1. Mg8Pt2Cu (Immm): r2SCAN meta-GGA worst-axis resistivity scaling figure of merit ρ0 × λ 18.6 ×10⁻¹⁶ Ω m²
2. orthorhombic MnCoGe, +3.38% shear, axes [100] and [001]: PBEsol+DMFT largest long-lived d-shell local moment in the paramagnetic state 3.005 μ_B, largest instantaneous d-shell magnetic moment 3.278 μ_B
3. Tl3MnCl6 (P-1): r²SCAN+U+rVV10 valence-band separation Ev1 − Ev2 within the VBM spin channel 0.02 eV
4. YSc2MgCu4 (R-3m): r2SCAN meta-GGA shear modulus of elasticity 35.4 GPa, elastic modulus 92.1 GPa, ν 0.30, crystallographic density Dx 5.38 g cm⁻³, bulk modulus (K) 74.9 GPa, universal elastic anisotropy index 0.58
5. cubic ZrW2O8 (P213), aluminum dopant on a zirconium site (Al_Zr): r²SCAN with HSE06 band edges (remark: further charges may be stable) E_ZPL (electron capture, initial charge 0) 3.42 eV, relaxation energy E_rel (electron capture, initial charge 0) 1.58 eV, average phonon energy for electron capture in charge state 0 60 meV, lower bound on the electron–phonon coupling strength (Huang–Rhys S) for electron capture at defect charge 0 26.4, classical nonradiative multiphonon (NMP) barrier for electron capture in charge state 0 0.53 eV, PL peak position for radiative electron capture by the 0 charge state 1.84 eV
6. UPdSn(11-20) surface (P63/mmc), outermost layer UPdSn, subsurface UPdSn: r2SCAN meta-GGA outward shift δz of outer U atoms with respect to mid-slab -0.07 Å, outward shift δz of outer Pd atoms with respect to mid-slab -0.19 Å, outward shift δz of outer Sn atoms with respect to mid-slab 0.15 Å
7. Al2Se2ClBr (Cm): PET-OMAD-S+D3(BJ) (machine-learned potential) (remark: doubtful: it relaxed to a cell whose proportions differ from the given one's by over 8%) E_form -1.1 eV/atom
8. Sc2SeS (P63/mmc), chlorine dopant on a selenium site (Cl_Se), 1 of 8 replaced: r²SCAN+rVV10+SOC energy of substitution 0.8 eV
9. SiO2 (P6322): HSE06+BSE binding energy E_bind of the lowest momentum-direct exciton 1.382 eV, optical reflectivity at a wavelength of 589 nm 4.326 %, index of refraction at 589 nm 1.525 [measured: SiO2 (quartz, P3121): refractive index = 1.552 (single crystal, at 515 nm); SiO2 (α-quartz, P3121): exciton binding energy = 0.6 eV (single crystal, approximate, absorption edge minus first exciton peak)]
10. Pd3SnO8 (P2): perturbation theory (r²SCAN) AMSET input high-frequency relative permittivity 12.5
11. BeBr2·H2O (Cmc21): r²SCAN+rVV10 energy above the hull (EAH) 59 meV atom⁻¹, cohesive energy 3.52 eV/atom, crystallographic density Dx 3.05 g cm⁻³
12. Sr4Cu2O7 (P21/c), chlorine dopant on an oxygen site (Cl_O), Wyckoff 4e, x = 0.31, y = 0.73, z = 0.19: r²SCAN with HSE06 band edges (remark: further charges may be stable) zero-phonon line for hole capture in charge state 0 1.43 eV, reorganization energy for hole capture by the q = 0 defect 0.31 eV, average vibrational quantum for hole capture by a center of charge 0 48 meV, S (Huang–Rhys, lower bound) for h⁺ capture at q = 0 6.6, PL peak position for radiative hole capture by the 0 charge state 1.11 eV
13. Y3GaC (Imma): r2SCAN meta-GGA wavelength at the reflectance minimum 530 nm, reflectivity at the dip 41 %
14. NiP (Pbca): r2SCAN meta-GGA DOS at EF 0.29 per eV per atom
15. Nb2Ru5SiB2 (P4/mbm): r2SCAN meta-GGA absorptive part of the interband relative permittivity at 0.5 eV 37, absorptive part of the interband relative permittivity at 0.75 eV 8.7, absorptive part of the interband relative permittivity at 1 eV 8.1, absorptive part of the interband relative permittivity at 1.25 eV 14, absorptive part of the interband relative permittivity at 1.5 eV 23, absorptive part of the interband relative permittivity at 2 eV 28
16. amorphous Ge0.32Sb0.15Te0.53: r²SCAN+rVV10 (remark: a learned potential made the glass) mass density ρm 5.64 g cm⁻³
17. Hf4CoAg (P4/mmm): r2SCAN meta-GGA E_form -0.2 eV/atom
18. AgRhMo2O8 (P-3m1): r2SCAN meta-GGA theoretical electronic band gap 1.9 eV
19. LaNi2In (Pmma): r2SCAN meta-GGA (1/ρ)(dρ/dT) at room temperature 0.35 % per K, resistivity ρ at T = 77 K 6.7 uOhm cm, ρ_wire (8 nm, 300 K, best of three axes) 45 uOhm cm, current-weighted MFP at room temperature 6.0 nm, Drude momentum relaxation time at room temperature 11 fs, Wiedemann–Franz estimate of κe at room temperature 22 W/(m·K)
20. Na2CeScCl8 (P2/m): r²SCAN+U electron DOS mass mde 9.3 m_e, NC (300 K) 7.1e+20 per cm³, energy difference from the first conduction band to the next with the same spin 0.08 eV, separation between Ec↑ and Ec↓ 0.36 eV, density of states effective mass of holes 22 m_e, VB effective density of states at room temperature 2.7e+21 per cm³
21. α-GaF3, tin dopant on a gallium site (Sn_Ga): r²SCAN with HSE06 band edges FWHM at room temperature of the luminescence from hole capture by a centre of charge 0 0.89 eV
22. Ca2Ir2Cu (Immm): r2SCAN meta-GGA mean atomic volume 20 Å^3/atom
23. NaO4Cl (P42/nmc): PBE0@PBE theoretical minimum vertical band gap 7.880 eV
24. Ti4TaWAl6 (C2/m): MACE-MPA-0 (machine-learned potential) mean atomic volume 16 Å^3/atom
25. LiGdYbS3 (C2/m): r2SCAN meta-GGA mean Bader charge on lithium atoms 0.89 e, mean Bader charge on gadolinium atoms 1.86 e, mean Bader charge on ytterbium atoms 1.62 e, mean Bader charge on sulfur atoms -1.45 e
26. ScCo4Sb2 (P42/mnm): r2SCAN meta-GGA E_form -0.1 eV/atom
27. FePt2Cu (R-3m): r2SCAN meta-GGA absorptive part of the interband relative permittivity at 0.5 eV 69, absorptive part of the interband relative permittivity at 0.75 eV 45, absorptive part of the interband relative permittivity at 1 eV 30, absorptive part of the interband relative permittivity at 1.25 eV 29, absorptive part of the interband relative permittivity at 1.5 eV 26, absorptive part of the interband relative permittivity at 2 eV 18
28. LiCuInGaTe4 (I-4): r²SCAN+rVV10 bulk modulus B0 41 GPa
29. Li2Y2PaS6 (C2/m): r2SCAN meta-GGA hole mass mh at 10 degrees from [10−1] 22 m_e, hole mass mh at 13 degrees from [101] 50 m_e
30. Nb3Si2 (P4/mbm): r2SCAN meta-GGA shear modulus of elasticity 121 GPa, elastic modulus 303 GPa
31. ZrRu2IrB (P4/mmm): r2SCAN meta-GGA N_4d(EF) of Zr in states/(eV·Zr atom) 0.039, N_4d(EF) of Ru in states/(eV·Ru atom) 0.48, N_5d(EF) of Ir in states/(eV·Ir atom) 0.27, N_2p(EF) of B in states/(eV·B atom) 0.010
32. ZrTiO4 (C2/m): r2SCAN meta-GGA CBM effective mass 3.30 m_e